{"compound": "barium lanthanum telluride BaLaTe2", "space_group": "R-3m, #166", "system": "+2% biaxial strain in (0001), no Poisson relaxation", "method": "DFT (PBEsol)", "lowest zone-center optical phonon frequency (negative if imaginary) [1/cm]": 80.32}
{"compound": "magnesium mercury selenide MgHgSe2", "space_group": "P3m1, #156", "method": "r2SCAN+rVV10", "m* of holes parallel to the (001) plane [m_e]": 1.8, "hole effective mass along c [m_e]": 1.4}
{"compound": "barium strontium bismuth oxide Ba3SrBiO6", "space_group": "R-3, #148", "method": "r2SCAN meta-GGA", "energy above the ground-state hull [meV per atom]": 7, "cohesion energy [eV atom⁻¹]": 4.94, "density [g cm⁻³]": 6.56, "spin-orbit-corrected formation energy per atom [eV atom⁻¹]": -2.421}
{"compound": "CuAgZnGeS4", "space_group": "I-4, #82", "system": "under +3.38% shear between [110] and [001]", "method": "r2SCAN meta-GGA", "lowest zone-center optical phonon frequency (negative if imaginary) [1/cm]": 57.53}
{"compound": "barium silver copper sulfide Ba2AgCuS4", "space_group": "P4/mmm, #123", "method": "PET-OMAD-S (machine-learned potential)", "lowest zone-center optical phonon frequency (negative if imaginary) [1/cm]": 45.91}
{"compound": "Sc0.5Y0.5AlO3", "space_group": "Pnma", "system": "random alloy", "method": "r2SCAN meta-GGA", "mixing energy per atom (ΔE_mix) [meV per atom]": 19.1, "alloy interaction parameter [eV per shared site]": 0.383, "density [g cm⁻³]": 4.83, "volume in excess of the Vegard's law prediction [%]": 0.4}
{"compound": "Cu4Mo5O17", "space_group": "P-1", "method": "r2SCAN shifted to the HSE06 gap", "computed absorption onset energy minus bandgap [eV]": 0.10, "threshold energy for direct absorption of 10 per micrometer [eV]": 2.00, "optical absorption coefficient for vertical transitions at a wavelength of 589 nm [per μm]": 18, "theoretical maximum power conversion efficiency of a 0.5 μm thick solar cell from direct absorption [%]": 26.4}
{"compound": "löllingite (iron diarsenide)", "system": "p-type conduction", "method": "HSE06 + spin-orbit coupling", "S at carrier concentration 1e+18 cm⁻³ and T = 900 K [uV/K]": 704, "S at carrier concentration 1e+19 cm⁻³ and T = 900 K [uV/K]": 513, "S at carrier concentration 1e+20 cm⁻³ and T = 900 K [uV/K]": 324}